DFT results

We ran r²SCAN on Si3Ge2Sn (space group I-4m2) (-2.4% uniaxial strain along [001]) and found that its lowest optical phonon at the zone centre (negative if imaginary) is 67.16 cm⁻¹, its mean lattice thermal conductivity at 300 K is 30.46 W/(m K), its lattice thermal conductivity across the c axis at 300 K is 35.94 W/(m K) and its mean lattice thermal conductivity at 300 K with a single isotope of each element is 33.89 W/(m K). We ran PBEsol on LaTaN2O (space group Ima2) and found that its lowest optical phonon at the zone centre (negative if imaginary) is 27.22 cm⁻¹, its mean electronic relative permittivity is 10.32 and its long-wavelength refractive index (mean over directions) is 3.213. We ran SevenNet-0 (machine-learned potential) on Ti2MnB2 (space group Cmmm) and found that its lowest optical phonon at the zone centre (negative if imaginary) is 183.1 cm⁻¹. When Ag2HgGeSSe3 (space group Cm) is calculated with LDA, the lowest optical phonon at the zone centre (negative if imaginary) is 21.19 cm⁻¹.